Within r2SCAN+rVV10 with HSE06 band edges, the Fe(Ga) defect in orthorhombic GaBi3S6 (space group Cmc21, #36) (in the growth regime where the defect forms most readily) (remark: further charges may be stable) is found to have a formation energy at the VBM for charge state +3 of -0.72 eV, a formation energy at the VBM for charge state +2 of -0.29 eV, a formation energy at the VBM for charge state +1 of 0.12 eV, a formation energy at the VBM for charge state 0 of 0.54 eV, a formation energy at the VBM for charge state -1 of 2.14 eV and a formation energy at the VBM for charge state -2 of 4.41 eV.
Within r2SCAN meta-GGA, trigonal Zn2MgN2 (space group P-3m1, #164) is found to have a shortest Zn–N distance of 2.02 Å and a shortest Mg–N distance of 2.33 Å.
Within r2SCAN meta-GGA, Sr2AuIn3 (space group Fmmm) is found to have a formation energy of -0.6 eV/atom.
tetragonal ZnCu2Zr2 (space group P4/mbm, #127) was studied in r2SCAN meta-GGA, where its L* (CIELAB colour) equals 79, its a* coordinate in CIELAB color space equals 0.00, its CIELAB b* equals 1 and its colour coordinate C* (CIELAB) equals 1.
vuagnatite (CaAlSiO5H) was studied in r2SCAN meta-GGA, where its mean net atomic charge of Ca from Bader analysis equals 1.62 e, its mean net atomic charge of Al from Bader analysis equals 2.60 e, its mean net atomic charge of H from Bader analysis equals 0.66 e, its mean net atomic charge of Si from Bader analysis equals 3.30 e and its mean net atomic charge of O from Bader analysis equals -1.64 e.
tetragonal Rh3Fe13 (space group P4/mmm, #123) was studied in r2SCAN meta-GGA, where its average volume per atom equals 12 Å3/atom.
Within r2SCAN meta-GGA, monoclinic Zn2Si2SbAs3 (space group C2, #5) (600 K) is found to have a lattice thermal conductivity along the a axis within a single 100 nm grain of 3.5 W/(m K), a lattice thermal conductivity κL of an individual 100 nm crystallite along the b axis of 3.9 W/(m K) and an intragrain lattice thermal conductivity along c for a grain size of 100 nm of 4.0 W/(m K).
Within r2SCAN meta-GGA, monoclinic Au6Pd2Nb (space group C2/m, #12) is found to have a g(EF) of 0.61 per eV per atom.